According to HSE06+D3(BJ), WTiS3Te (space group P3m1) has a lowest ω_opt(Γ) (< 0 if imaginary) of 43.30 cm-1.

At the r²SCAN level, Ta2GaC MAX phase (space group P63/mmc) shows a mean interband ε″ (800–2500 nm) of 23.

At the r²SCAN+U level, trigonal AgNiAlF6 (space group P-31c) shows a Weiss constant θ of -0.63 K.

At the PET-OMat-S (machine-learned potential) level, orthorhombic BaCaZnBi2 (space group Cmc2_1) shows a K0 of 31 GPa.